Computed values

Calculations on As1 B2 P1 in No. 156 with PET-OMat-S (machine-learned potential) yield a unit-cell volume of 51.49 Å³ and a number of formula units Z of 1. Calculations on Mg1 O6 Ta1 V1 in No. 8 with rSCAN yield a cell volume V of 208.7 Å³, a number of atoms in the cell of 18 and a volume per atom of 11.59 Å³. With DFT (r2SCAN), we obtain for TiW2RuN2 in Imm2 a cell volume of 141.7 Å³, a number of formula units Z of 2 and a volume per atom of 11.81 Å³. With DFT (r2SCAN), we obtain for Cd1 H1 Rb2 Sb1 in No. 11 a cell volume (10 atoms) of 347.1 Å³. Calculations on Co3 Li5 O10 Zr2 in No. 1 with PBE+U yield a unit cell volume (Z = 1) of 200.2 Å³. Calculations on Cs2PbSnCl6 in Fm-3m with DFT (r2SCAN) yield a volume of the unit cell (Z = 4) of 1417 Å³ and a volume per atom of 35.42 Å³. With hybrid DFT (HSE06), we obtain for Ca2 Na1 O1 P1 in No. 123 a cell volume V (5 atoms) of 94.36 Å³. With DFT (r2SCAN), we obtain for layered alpha-LiAlO₂ a volume of the conventional unit cell (hexagonal axes) of 95.88 Å³ and a number of formula units Z of 3. Calculations on Cr1 Ge7 O32 Zr8 in No. 82 with hybrid DFT (HSE06) yield a cell volume V of 997.4 Å³, a number of atoms in the cell of 96 and a volume per atom of 10.39 Å³. Calculations on Lu1 Ni2 Ru4 Y5 in No. 139 with hybrid DFT (HSE06) yield a volume of the unit cell of 459.9 Å³ and a number of atoms in the cell of 24. With hybrid DFT (HSE06), we obtain for Al1 P1 Se2 Te2 in No. 1 a conventional cell volume of 185.1 Å³ and a number of formula units Z of 1. With DFT (PBEsol), we obtain for Al1 Cr1 Cu1 Ti1 in No. 216 a unit cell volume (16 atoms) of 211.7 Å³. With SG4, we obtain for Mg1 Pd6 W1 in No. 123 a unit cell volume of 117.8 Å³, a number of formula units Z of 1 and a volume per atom of 14.72 Å³. Calculations on Ca3 O1 Si1 in No. 74 with PBEsol+D3 yield a conventional cell volume (Z = 4) of 398.7 Å³. Calculations on F2 Na1 O2 V1 in No. 11 with PBE+U yield a cell volume (Z = 2) of 161.6 Å³. With DFT (r2SCAN), we obtain for Fe1 Pd23 Sb12 Te12 in No. 146 a unit cell volume (hexagonal axes, 144 atoms) of 3060 Å³. Calculations on Al1 N2 Y1 in No. 10 with DFT (PBEsol) yield a unit cell volume (12 atoms) of 138.4 Å³. With PET-MAD-S 1.6 (machine-learned potential), we obtain for Hf1 S8 Si2 Ti1 in No. 119 a unit-cell volume (24 atoms) of 487.4 Å³. With MS2, we obtain for Al1 B2 N3 in No. 119 a cell volume of 86.94 Å³ and a number of formula units Z of 2. Calculations on RuAuO3 in Pmmm with MACE-MPA-0 (machine-learned potential) (remark: doubtful: it relaxed to a cell whose proportions differ from the given one's by over 8%) yield a unit cell volume of 60.37 Å³ and a number of formula units Z of 1. With DFT (r2SCAN), we obtain for Na3 O1 S3 V1 in No. 36 a unit-cell volume (Z = 4) of 672.6 Å³ and a volume per atom of 21.02 Å³. Calculations on Co9 Lu1 Y2 in No. 166 with DFT (PBEsol) yield a volume of the conventional unit cell (hexagonal axes, Z = 3) of 491.2 Å³ and a volume per atom of 13.64 Å³. Calculations on Au1 O2 Sb1 in No. 156 with MACE-MPA-0 (machine-learned potential) yield a volume of the conventional unit cell of 69.32 Å³ and a number of atoms in the cell of 4. Calculations on Hg2 Mg1 Te5 Zn2 in No. 160 with PET-OMat-S (machine-learned potential) yield a cell volume (hexagonal axes) of 1003 Å³ and a number of formula units Z of 3. Calculations on Al1 Pd2 Y1 in No. 194 with r2SCAN+SOC yield a volume of the unit cell of 149.7 Å³, a number of formula units Z of 2 and a volume per atom of 18.71 Å³. Calculations on Cu2 F6 La1 in No. 12 with DFT (PBEsol) yield a unit cell volume of 265.0 Å³ and a number of formula units Z of 2. With DFT (r2SCAN), we obtain for O1 Si1 Ti3 in No. 63 a volume of the conventional unit cell (20 atoms) of 259.2 Å³. Calculations on Pt2 Si1 in No. 139 with DFT (LDA) yield a volume of the conventional unit cell of 90.22 Å³ and a number of atoms in the cell of 6. With DFT (PBEsol), we obtain for Ge2 Mg3 O8 Zn1 in No. 8 a cell volume V of 266.3 Å³, a number of formula units Z of 2 and a volume per atom of 9.511 Å³. Calculations on Al5 Au4 In3 in No. 111 with PET-OMat-S (machine-learned potential) yield a unit cell volume (12 atoms) of 248.0 Å³. Calculations on Ag3In in Pmm2 with DFT (PBEsol) yield a unit cell volume (4 atoms) of 71.22 Å³ and a volume per atom of 17.81 Å³. With r2SCAN+rVV10+SOC, we obtain for Au1 Ca2 Zn6 in No. 164 a unit cell volume (Z = 1) of 162.2 Å³.